{"compound": "Pt₄B", "space_group": "#129", "method": "r2SCAN meta-GGA", "unit-cell volume [Å³]": 139.2, "number of atoms in the cell": 10}
{"compound": "Ag2Mg2CS", "space_group": "P4mm", "method": "GGA-PBEsol", "unit-cell volume (Z = 1) [Å³]": 104.4, "volume per atom [Å³]": 17.40}
{"compound": "Th2Cu7Al3", "space_group": "P2/m", "method": "r2SCAN meta-GGA", "unit-cell volume [Å³]": 193.0, "number of formula units Z": 1}
{"compound": "RuRb₄S₄", "space_group": "#215", "method": "PET-OMat-S (machine-learned potential)", "unit-cell volume [Å³]": 308.6, "number of atoms in the cell": 9, "volume per atom [Å³]": 34.29}
{"compound": "Fe₄PbSr₆O₁₀Cl₆", "space_group": "#115", "method": "r2SCAN+U", "unit-cell volume [Å³]": 492.5, "number of formula units Z": 1, "volume per atom [Å³]": 18.24}
{"compound": "Ti₃TaS₈", "space_group": "#164", "method": "GFN1-xTB (tight binding)", "remark": "doubtful: it relaxed to a cell whose proportions differ from the given one's by over 8%", "unit-cell volume (12 atoms) [Å³]": 202.2}
{"compound": "Zr₅HfN₈", "space_group": "#11", "method": "r2SCAN meta-GGA", "unit-cell volume [Å³]": 346.1, "number of formula units Z": 2}
{"compound": "Pb₃In₃Cu₄Ti₆", "space_group": "#38", "method": "HSE06 hybrid DFT", "unit-cell volume (Z = 2) [Å³]": 571.0}
{"compound": "γ-Ta₂Ba₄O₉", "space_group": "#176", "method": "r2SCAN meta-GGA", "unit-cell volume [Å³]": 531.7, "number of atoms in the cell": 30}
{"compound": "Sc₂BiTiO₆", "space_group": "#146", "method": "GGA-PBEsol", "unit-cell volume (hexagonal axes, 30 atoms) [Å³]": 369.2, "volume per atom [Å³]": 12.31}
{"compound": "MgK₄P₂", "space_group": "#166", "method": "LAK", "unit-cell volume (hexagonal axes, 21 atoms) [Å³]": 757.0}
{"compound": "Be₄OF₆", "space_group": "#5", "method": "r2SCAN meta-GGA", "unit-cell volume (44 atoms) [Å³]": 422.4}